DFT results

| formula | symmetry | functional | remark | result |
|---|---|---|---|---|
| NaCaNi4In4 | P-1, No. 2 | HISS | - | cell volume 197.9 Å³; number of atoms in the cell 10; volume per atom 19.79 Å³ |
| CaCu5 | P6/mmm, No. 191 | DFT (PBEsol) | - | cell volume 87.31 Å³; number of formula units Z 1; volume per atom 14.55 Å³ |
| wurtzite indium monophosphide | - | AM05 | - | unit-cell volume 101.3 Å³; number of atoms in the cell 4 |
| WMoPt2 | P4/mmm, No. 123 | r2SCAN meta-GGA | - | cell volume V (4 atoms) 60.85 Å³ |
| Ca5Sn3 | I4/mcm, No. 140 | r2SCAN meta-GGA | - | unit cell volume 1024 Å³; number of formula units Z 4 |
| Ag2S3 | Fdd2, No. 43 | DFT (PBEsol) | - | unit cell volume (40 atoms) 788.6 Å³ |
| Cs2SbCl6 | P4/mmm, No. 123 | r2SCAN meta-GGA | - | volume of the unit cell (18 atoms) 581.8 Å³ |
| elpasolite-type Cs2AgInF6 | - | DFT (PBEsol) | - | conventional cell volume (Z = 4) 732.3 Å³ |
| Mn5P3 | I4/mcm, No. 140 | DFT (PBEsol) | - | conventional cell volume 348.0 Å³; number of atoms in the cell 32; volume per atom 10.88 Å³ |
| Pb5S2Se3 | C2/m, No. 12 | DFT (PBEsol) | - | unit-cell volume (20 atoms) 546.1 Å³; volume per atom 27.31 Å³ |
| CrB-type niobium monoboride | - | BEEF-vdW | - | volume of the unit cell 91.84 Å³; number of formula units Z 4 |
| HfZrAu2Al2 | Amm2 | DFT (PBEsol) | doubtful: it relaxed to a cell whose proportions differ from the given one's by over 8% | unit-cell volume 217.5 Å³; number of atoms in the cell 12 |
| LiCa2AgBr6 | R3, No. 146 | PET-MAD-S 1.6 (machine-learned potential) | - | conventional cell volume (hexagonal axes) 865.0 Å³; number of atoms in the cell 30 |
| NiPdCu | I4mm | r2SCAN meta-GGA | - | unit cell volume (Z = 2) 74.64 Å³ |
| Fe4Pt2Au3 | Imm2 | DFT (PBEsol) | - | unit cell volume (Z = 2) 256.8 Å³ |
| Ag2TaNbO6 | R3, No. 146 | DFT (PBEsol) | - | unit cell volume (hexagonal axes, 30 atoms) 359.1 Å³ |
| CuIn2Si2N5 | Cmc21, No. 36 | r2SCAN meta-GGA | - | cell volume V (Z = 4) 496.0 Å³ |
| CdCm2Se4 | Fd-3m, No. 227 | r2SCAN+rVV10 | - | volume of the conventional unit cell 1665 Å³; number of atoms in the cell 56; volume per atom 29.73 Å³ |
| CsRb2EuF6 | C2/m, No. 12 | r2SCAN meta-GGA | - | cell volume V (20 atoms) 461.6 Å³ |
| NbMo | Pm-3m, No. 221 | DFT (PBEsol) | - | unit cell volume 32.51 Å³; number of atoms in the cell 2; volume per atom 16.26 Å³ |
| palladium ditelluride | Pa-3, No. 205 | PET-OMAD-S (machine-learned potential) | - | conventional cell volume (12 atoms) 285.8 Å³; volume per atom 23.82 Å³ |
| NiPtAl2 | P4/mmm, No. 123 | DFT (PBEsol) | - | volume of the conventional unit cell (Z = 1) 52.59 Å³ |
| BaSr2Mg2As4 | C2/m | r2SCAN+SOC | - | unit cell volume 499.1 Å³; number of formula units Z 2 |
| orthorhombic germanium(II) sulfide | Pnma, No. 62 | rev-vdW-DF2 | - | unit-cell volume (8 atoms) 167.3 Å³ |